Calculated properties

O0.6Y0.4 glass, interstitial Cu atom, site average by DFT-HSE06 (remark: this method missed its lab check; a learned potential made the glass) => vertical charge transition level above the VBM, charge +3 to +2 1.91 eV, vertical transition level (+3 → +2), depth below the conduction band minimum 3.25 eV, vertical charge transition level above the VBM, charge +2 to +1 3.33 eV, vertical transition level (+2 → +1), depth below the conduction band minimum 1.82 eV, vertical charge transition level above the VBM, charge +1 to +2 0.08 eV, vertical transition level (+1 → +2), depth below the conduction band minimum 5.07 eV
amorphous Si3N4, Au on Si's site, mean over sites by DFT-HSE06 (remark: this method missed its lab check in oxides; a learned potential made the glass) => vertical charge transition level above the VBM, charge -2 to -3 3.76 eV, vertical transition level (-2 → -3), depth below the conduction band minimum 0.46 eV, vertical charge transition level above the VBM, charge -3 to -2 1.80 eV, vertical transition level (-3 → -2), depth below the conduction band minimum 2.50 eV
O0.6Al0.4 glass, substitutional Pb on the Al site, site average by DFT-HSE06 (remark: this method missed its lab check; a learned potential made the glass) => vertical charge transition level above the VBM, charge -1 to 0 0.64 eV, vertical transition level (-1 → 0), depth below the conduction band minimum 4.83 eV
O0.6364La0.1818Si0.1818 glass, substitutional Al on the La site, site average by DFT-HSE06 (remark: this method missed its lab check; a learned potential made the glass; only 1 of 6 sites gave a value) => vertical charge transition level above the VBM, charge 0 to +1 -0.45 eV, vertical transition level (0 → +1), depth below the conduction band minimum 6.16 eV
amorphous InGaZnO4, P on O's site, mean over sites by DFT-HSE06 (remark: this method missed its lab check; a learned potential made the glass; often inside a band) => vertical charge transition level above the VBM, charge 0 to -1 3.04 eV, vertical transition level (0 → -1), depth below the conduction band minimum -0.35 eV
Se0.6As0.4 glass, holes trapped by the film itself, site average by DFT-HSE06 (remark: this method missed its lab check; a learned potential made the glass) => vertical charge transition level above the VBM, charge +2 to +1 1.11 eV, vertical transition level (+2 → +1), depth below the conduction band minimum 0.81 eV, vertical charge transition level above the VBM, charge +1 to 0 0.68 eV, vertical transition level (+1 → 0), depth below the conduction band minimum 1.22 eV
O0.6La0.2Al0.2 glass, substitutional Co on the Al site, site average by DFT-HSE06 (remark: this method missed its lab check; a learned potential made the glass; only 3 of 6 sites gave a value; often inside a band) => vertical charge transition level above the VBM, charge 0 to +1 -0.12 eV, vertical transition level (0 → +1), depth below the conduction band minimum 5.36 eV
O0.6667Hf0.3333 glass, interstitial Fe atom, site average by DFT-HSE06 (remark: this method missed its lab check; a learned potential made the glass; only 1 of 5 sites gave a value) => vertical charge transition level above the VBM, charge +3 to +4 -0.80 eV, vertical transition level (+3 → +4), depth below the conduction band minimum 6.35 eV, vertical charge transition level above the VBM, charge +1 to 0 5.14 eV, vertical transition level (+1 → 0), depth below the conduction band minimum 0.58 eV
O0.6667Hf0.1667Si0.1667 glass, substitutional Ce on the Si site, site average by DFT-HSE06 (remark: this method missed its lab check; a learned potential made the glass; only 1 of 6 sites gave a value) => vertical charge transition level above the VBM, charge 0 to +1 -0.35 eV, vertical transition level (0 → +1), depth below the conduction band minimum 6.20 eV
amorphous Si4O5N2, Sn on Si's site, mean over sites by DFT-HSE06 (remark: this method missed its lab check in oxides; a learned potential made the glass; HSE06 spreads holes too much in silica; only 1 of 6 sites gave a value) => vertical charge transition level above the VBM, charge +1 to 0 1.00 eV, vertical transition level (+1 → 0), depth below the conduction band minimum 4.61 eV